DFT results

DFT-r2SCAN run on stage-1 potassium graphitide finished: cell volume V (72 atoms) = 902.2 Å³, volume per atom = 12.53 Å³
PET-OMAD-S (machine-learned potential) run on rhombohedral Li4SrBi2 (No. 166) finished: cell volume (hexagonal axes, Z = 3) = 500.8 Å³, volume per atom = 23.85 Å³